First-principles data

Na2Ba4W2O11 (Amm2) / r2SCAN / energy given off on taking up CO2 2.00 eV per molecule / mass that the first step takes up as CO2 11.6 %